Q: What does DFT-PBEsol give for La2Pt (space group Pnma)?
A: The density is 9.52 g/cm³ and the states at Fermi level is 1.02 per eV per atom.

Q: What does DFT-r2SCAN give for Zn₂Pt₅Hf (space group I4/mmm, tetragonal)?
A: The density is 17.59 g/cm³, the energy above competing phases is 32 meV/atom, the cohesive energy is 5.57 eV/atom and the states at Fermi level is 0.34 per eV per atom.

Q: What does DFT-r2SCAN give for Ti₃O (space group P6₂22, hexagonal)?
A: The density is 4.87 g/cm³, the energy above competing phases is 38 meV/atom, the cohesive energy is 5.72 eV/atom and the states at Fermi level is 0.70 per eV per atom.

Task: estimate the r2SCAN+U result for olivine Mn₂GeO₄.
Answer: density 4.78 g/cm³ and energy above competing phases -23 meV/atom
Experiment gives Mn2GeO4 (Pnma) a density of 4.79 g/cm³ (α, olivine type, X-ray density).

Q: What does DFT-r2SCAN give for Gd₂Ca₇O₁₀ (space group R-3m, rhombohedral)?
A: The density is 4.67 g/cm³, the energy above competing phases is 50 meV/atom and the cohesive energy is 5.99 eV/atom.

Task: estimate the r2SCAN+D3 result for HfTeO₅ (space group P-1, triclinic).
Answer: density 7.71 g/cm³ and energy above competing phases 15 meV/atom

Q: What does r2SCAN+rVV10 give for CdY₂Se₄ (space group P2/c, monoclinic)?
A: The density is 5.14 g/cm³, the energy above competing phases is 37 meV/atom and the cohesive energy is 4.71 eV/atom.

Q: What does DFT-PBE give for AuYH₂ (space group P-6m2, hexagonal)?
A: The density is 8.98 g/cm³, the cohesive energy is 3.25 eV/atom and the states at Fermi level is 0.25 per eV per atom.

Task: estimate the DFT-PBE result for Ni₂Ce (space group Imma, orthorhombic).
Answer: density 8.28 g/cm³, energy above competing phases 73 meV/atom, cohesive energy 4.93 eV/atom and states at Fermi level 1.82 per eV per atom

Q: What does DFT-PBEsol give for V₂Sc₂Li₃C (space group R-3m, rhombohedral)?
A: The density is 2.70 g/cm³ and the states at Fermi level is 0.86 per eV per atom.

Task: estimate the r2SCAN+D4 result for 1T-SiTe₂ (space group P-3m1, trigonal).
Answer: density 5.58 g/cm³, energy above competing phases 131 meV/atom and states at Fermi level 0.49 per eV per atom
As measured, SiTe2 (CdI2 type, P-3m1) has a density of 4.39 g/cm³ (pycnometry).

Q: What does r2SCAN+rVV10 give for PdMgBr₆ (space group R3, rhombohedral)?
A: The density is 4.63 g/cm³, the energy above competing phases is -13 meV/atom and the cohesive energy is 2.72 eV/atom.

Task: estimate the r2SCAN+rVV10 result for GaInO₃ II.
Answer: density 6.76 g/cm³, energy above competing phases -5 meV/atom and cohesive energy 4.88 eV/atom

Q: What does DFT-r2SCAN give for CoNi₃O₄ (space group R-3m, rhombohedral)?
A: The density is 6.80 g/cm³, the energy above competing phases is 32 meV/atom and the cohesive energy is 4.90 eV/atom.

Q: What does DFT-PBE give for Na₄SiSe₃S (space group P2₁, monoclinic)?
A: The density is 2.81 g/cm³, the energy above competing phases is 5 meV/atom and the cohesive energy is 3.19 eV/atom.

Task: estimate the DFT-r2SCAN result for ScAsS (space group P4/nmm, tetragonal).
Answer: density 4.62 g/cm³, energy above competing phases 59 meV/atom, cohesive energy 4.80 eV/atom and states at Fermi level 0.08 per eV per atom